CuF₂ (Pca2₁, No. 29)
functional: r2SCAN+rVV10
spin polarisation of the current along its most favourable direction: 0.0 %
maximal altermagnetic spin-splitting energy: 0.00 eV
mean altermagnetic band splitting: 0.000 eV
stabilization energy of the best altermagnetic state over the best non-altermagnetic state: -4.1 meV per magnetic atom

MnSbO₄ (I4₁md, No. 109)
functional: r2SCAN+U
spin polarisation of the current along its most favourable direction: 0.0 %
maximal altermagnetic spin-splitting energy: 0.00 eV
mean altermagnetic band splitting: 0.000 eV
stabilization energy of the best altermagnetic state over the best non-altermagnetic state: -49.9 meV per magnetic atom

perovskite RbCuF₃ (I4/mcm, No. 140)
functional: r2SCAN+rVV10
spin polarisation of the current along its most favourable direction: 0.0 %
maximal altermagnetic spin-splitting energy: 0.00 eV
mean altermagnetic band splitting: 0.000 eV
stabilization energy of the best altermagnetic state over the best non-altermagnetic state: -23.1 meV per magnetic atom

LiCuMnS₂ (Pccm, No. 49)
functional: r2SCAN
spin polarisation of the current along its most favourable direction: 0.0 %
maximal altermagnetic spin-splitting energy: 0.00 eV
mean altermagnetic band splitting: 0.000 eV

Cu₄O₃ (I4₁/amd, No. 141)
functional: r2SCAN+rVV10
spin polarisation of the current along its most favourable direction: 0.0 %
maximal altermagnetic spin-splitting energy: 0.00 eV
mean altermagnetic band splitting: 0.000 eV
stabilization energy of the best altermagnetic state over the best non-altermagnetic state: -9.6 meV per magnetic atom

CoS (Fm-3m, No. 225)
functional: r2SCAN
spin polarisation of the current along its most favourable direction: 0.0 %
maximal altermagnetic spin-splitting energy: 0.00 eV
mean altermagnetic band splitting: 0.000 eV

V₂(PO₄)F (I4₁/amd, No. 141)
functional: r2SCAN
spin polarisation of the current along its most favourable direction: 0.0 %
maximal altermagnetic spin-splitting energy: 0.00 eV
mean altermagnetic band splitting: 0.000 eV
stabilization energy of the best altermagnetic state over the best non-altermagnetic state: 0.0 meV per magnetic atom

KCuO₂ (Cmcm, No. 63)
functional: r2SCAN
spin polarisation of the current along its most favourable direction: 0.0 %
maximal altermagnetic spin-splitting energy: 0.00 eV
mean altermagnetic band splitting: 0.000 eV

SrCrF4 (I4/mcm)
functional: r2SCAN+U
spin polarisation of the current along its most favourable direction: 0.0 %
maximal altermagnetic spin-splitting energy: 0.00 eV
mean altermagnetic band splitting: 0.000 eV
stabilization energy of the best altermagnetic state over the best non-altermagnetic state: -2.1 meV per magnetic atom

CoSbO4 (P21/c)
functional: r2SCAN+U
spin polarisation of the current along its most favourable direction: 0.0 %
maximal altermagnetic spin-splitting energy: 0.00 eV
mean altermagnetic band splitting: 0.000 eV

MnFeO(PO₄) (C2/c, No. 15)
functional: r2SCAN
spin polarisation of the current along its most favourable direction: 0.0 %
maximal altermagnetic spin-splitting energy: 0.00 eV
mean altermagnetic band splitting: 0.000 eV
stabilization energy of the best altermagnetic state over the best non-altermagnetic state: -30.6 meV per magnetic atom

Cs₃MnI₅ (I4/mcm, No. 140)
functional: r2SCAN+rVV10
spin polarisation of the current along its most favourable direction: 0.0 %
maximal altermagnetic spin-splitting energy: 0.00 eV
mean altermagnetic band splitting: 0.000 eV

BaMo₂(PO₄)₃ (Cc, No. 9)
functional: r2SCAN+U
spin polarisation of the current along its most favourable direction: 0.0 %
maximal altermagnetic spin-splitting energy: 0.00 eV
mean altermagnetic band splitting: 0.000 eV
stabilization energy of the best altermagnetic state over the best non-altermagnetic state: -2.3 meV per magnetic atom

BaCo2(PO4)2·H2O (C2)
functional: r2SCAN+U
spin polarisation of the current along its most favourable direction: 0.0 %
maximal altermagnetic spin-splitting energy: 0.00 eV
mean altermagnetic band splitting: 0.000 eV
stabilization energy of the best altermagnetic state over the best non-altermagnetic state: -0.5 meV per magnetic atom

CsVCl3 (P63/mmc)
functional: r2SCAN+U+rVV10
spin polarisation of the current along its most favourable direction: 0.0 %
maximal altermagnetic spin-splitting energy: 0.00 eV
mean altermagnetic band splitting: 0.000 eV
stabilization energy of the best altermagnetic state over the best non-altermagnetic state: -0.3 meV per magnetic atom

NaCuFe₂Se₃S (P1, No. 1)
functional: r2SCAN
spin polarisation of the current along its most favourable direction: 0.0 %
maximal altermagnetic spin-splitting energy: 0.00 eV
mean altermagnetic band splitting: 0.000 eV

Mn2CrBrCl5 (P1)
functional: r2SCAN+U+rVV10
spin polarisation of the current along its most favourable direction: 0.0 %
maximal altermagnetic spin-splitting energy: 0.00 eV
mean altermagnetic band splitting: 0.000 eV

CrPSe₃ (C2/m, No. 12)
functional: r2SCAN
spin polarisation of the current along its most favourable direction: 0.0 %
maximal altermagnetic spin-splitting energy: 0.00 eV
mean altermagnetic band splitting: 0.000 eV

FeVO3F (Cc)
functional: r2SCAN+U
spin polarisation of the current along its most favourable direction: 0.0 %
maximal altermagnetic spin-splitting energy: 0.00 eV
mean altermagnetic band splitting: 0.000 eV
stabilization energy of the best altermagnetic state over the best non-altermagnetic state: -1.9 meV per magnetic atom

AgCo₂SeCl₃ (R-3m, No. 166)
functional: r2SCAN
spin polarisation of the current along its most favourable direction: 0.0 %
maximal altermagnetic spin-splitting energy: 0.00 eV
mean altermagnetic band splitting: 0.000 eV

VCl₃ (P-1, No. 2)
functional: r2SCAN+U
spin polarisation of the current along its most favourable direction: 0.0 %
maximal altermagnetic spin-splitting energy: 0.00 eV
mean altermagnetic band splitting: 0.000 eV

KCuBr₃ (P2₁/c, No. 14)
functional: r2SCAN+rVV10
spin polarisation of the current along its most favourable direction: 0.0 %
maximal altermagnetic spin-splitting energy: 0.00 eV
mean altermagnetic band splitting: 0.000 eV
stabilization energy of the best altermagnetic state over the best non-altermagnetic state: -6.9 meV per magnetic atom

FeTiSiO₅ (C2/c, No. 15)
functional: r2SCAN
spin polarisation of the current along its most favourable direction: 0.0 %
maximal altermagnetic spin-splitting energy: 0.00 eV
mean altermagnetic band splitting: 0.000 eV
stabilization energy of the best altermagnetic state over the best non-altermagnetic state: -4.7 meV per magnetic atom

monoclinic BiCrO₃
functional: r2SCAN+U
spin polarisation of the current along its most favourable direction: 0.0 %
maximal altermagnetic spin-splitting energy: 0.00 eV
mean altermagnetic band splitting: 0.000 eV
stabilization energy of the best altermagnetic state over the best non-altermagnetic state: -12.7 meV per magnetic atom

ZnCoGe₂O₆ (C2/c, No. 15)
functional: r2SCAN+U
spin polarisation of the current along its most favourable direction: 0.0 %
maximal altermagnetic spin-splitting energy: 0.00 eV
mean altermagnetic band splitting: 0.000 eV

CsSnVF₆ (Imma, No. 74)
functional: r2SCAN+U
spin polarisation of the current along its most favourable direction: 0.0 %
maximal altermagnetic spin-splitting energy: 0.00 eV
mean altermagnetic band splitting: 0.000 eV
stabilization energy of the best altermagnetic state over the best non-altermagnetic state: -0.4 meV per magnetic atom